First-principles data

tolbachite (CuCl2) was studied in PBE+D3(BJ), where its unit cell volume (Z = 2) equals 130.4 Å³ and its volume per atom equals 21.73 Å³. Sc(ClO4)(SO4) (space group No. 42) was studied in PBE0, where its volume of the unit cell (44 atoms) equals 639.3 Å³. ordered Si0.125Ge0.875 (space group No. 25) was studied in Tersoff (force field), where its unit cell volume (16 atoms) equals 356.5 Å³ and its volume per atom equals 22.28 Å³. L12 PdAu3 was studied in PBEsol, where its volume of the conventional unit cell equals 65.35 Å³ and its number of formula units Z equals 1.